When rhombohedral Sb₂Te₂S (space group No. 166) is calculated with r2SCAN+rVV10, harmonic, the lowest Γ-point optical phonon frequency (r2SCAN, negative if imaginary) is 42 cm⁻¹, the highest zone-centre mode frequency from r²SCAN, neglecting LO–TO splitting is 208 cm⁻¹, the ω_min at cell-doubling q-points (r2SCAN, negative if imaginary) is 16 cm⁻¹, the largest imaginary phonon frequency (r2SCAN, given as negative, 0 if none) is 0 cm⁻¹, the r²SCAN maximum phonon frequency ω_max is 235 cm⁻¹ and the average phonon frequency ⟨ω⟩ calculated with r2SCAN is 106 cm⁻¹.
When orthorhombic Cs₅BiO (space group No. 71) is calculated with r2SCAN+rVV10, harmonic, the lowest Γ-point optical phonon frequency (r2SCAN, negative if imaginary) is 18 cm⁻¹, the highest zone-centre mode frequency from r²SCAN, neglecting LO–TO splitting is 261 cm⁻¹, the ω_min at cell-doubling q-points (r2SCAN, negative if imaginary) is -8 cm⁻¹, the largest imaginary phonon frequency (r2SCAN, given as negative, 0 if none) is -8 cm⁻¹ and the r²SCAN maximum phonon frequency ω_max is 301 cm⁻¹.
We ran r2SCAN, harmonic on cubic ThSe (space group No. 225) and found that its lowest Γ-point optical phonon frequency (r2SCAN, negative if imaginary) is 185 cm⁻¹, its highest zone-centre mode frequency from r²SCAN, neglecting LO–TO splitting is 185 cm⁻¹, its ω_min at cell-doubling q-points (r2SCAN, negative if imaginary) is -38 cm⁻¹, its largest imaginary phonon frequency (r2SCAN, given as negative, 0 if none) is -38 cm⁻¹ and its r²SCAN maximum phonon frequency ω_max is 191 cm⁻¹.
When tetragonal Sn₂MoO₆ (space group No. 136) is calculated with harmonic phonons (r2SCAN, with PBEsol+U's Born charges), the lowest Γ-point optical phonon frequency (r2SCAN, negative if imaginary) is -82 cm⁻¹, the highest zone-centre mode frequency from r²SCAN, neglecting LO–TO splitting is 744 cm⁻¹, the ω_min at cell-doubling q-points (r2SCAN, negative if imaginary) is -94 cm⁻¹, the largest imaginary phonon frequency (r2SCAN, given as negative, 0 if none) is -94 cm⁻¹ and the r²SCAN maximum phonon frequency ω_max is 748 cm⁻¹.
We ran r2SCAN, harmonic on orthorhombic Cu₂SiTe₂Se (space group No. 36) and found that its lowest Γ-point optical phonon frequency (r2SCAN, negative if imaginary) is 44 cm⁻¹, its highest zone-centre mode frequency from r²SCAN, neglecting LO–TO splitting is 364 cm⁻¹, its ω_min at cell-doubling q-points (r2SCAN, negative if imaginary) is 38 cm⁻¹, its largest imaginary phonon frequency (r2SCAN, given as negative, 0 if none) is 0 cm⁻¹, its r²SCAN maximum phonon frequency ω_max is 379 cm⁻¹ and its average phonon frequency ⟨ω⟩ calculated with r2SCAN is 156 cm⁻¹.
When orthorhombic Y₃Ni₄Ga₄ (space group No. 71) is calculated with r2SCAN, harmonic, the lowest Γ-point optical phonon frequency (r2SCAN, negative if imaginary) is 50 cm⁻¹, the highest zone-centre mode frequency from r²SCAN, neglecting LO–TO splitting is 258 cm⁻¹, the ω_min at cell-doubling q-points (r2SCAN, negative if imaginary) is -38 cm⁻¹, the largest imaginary phonon frequency (r2SCAN, given as negative, 0 if none) is -38 cm⁻¹ and the r²SCAN maximum phonon frequency ω_max is 263 cm⁻¹.
When tetragonal ZnCo₃S₄ (space group No. 121) is calculated with harmonic phonons (r2SCAN, with PBEsol+U's Born charges), the lowest Γ-point optical phonon frequency (r2SCAN, negative if imaginary) is 106 cm⁻¹, the highest zone-centre mode frequency from r²SCAN, neglecting LO–TO splitting is 360 cm⁻¹, the ω_min at cell-doubling q-points (r2SCAN, negative if imaginary) is 74 cm⁻¹, the r²SCAN maximum phonon frequency ω_max is 373 cm⁻¹, the average phonon frequency ⟨ω⟩ calculated with r2SCAN is 229 cm⁻¹ and the high-to-low edge ratio of the lowest-lying vibrational band gap at the r2SCAN level (1 if no gap opens) is 1.32.
We ran r2SCAN, harmonic on trigonal K₂Ga₂Sb₂O₇ (space group No. 147) (at: M) and found that its lowest Γ-point optical phonon frequency (r2SCAN, negative if imaginary) is 35 cm⁻¹, its highest zone-centre mode frequency from r²SCAN, neglecting LO–TO splitting is 909 cm⁻¹, its ω_min at cell-doubling q-points (r2SCAN, negative if imaginary) is -9 cm⁻¹, its r²SCAN maximum phonon frequency ω_max is 926 cm⁻¹ and its r2SCAN minimum phonon frequency at M (imaginary modes shown as negative) is -9 cm⁻¹.
We ran r2SCAN, harmonic on tetragonal Li₂CaGeO₄ (space group No. 121) and found that its lowest Γ-point optical phonon frequency (r2SCAN, negative if imaginary) is 185 cm⁻¹, its highest zone-centre mode frequency from r²SCAN, neglecting LO–TO splitting is 732 cm⁻¹, its ω_min at cell-doubling q-points (r2SCAN, negative if imaginary) is 106 cm⁻¹, its largest imaginary phonon frequency (r2SCAN, given as negative, 0 if none) is 0 cm⁻¹, its r²SCAN maximum phonon frequency ω_max is 819 cm⁻¹ and its average phonon frequency ⟨ω⟩ calculated with r2SCAN is 394 cm⁻¹.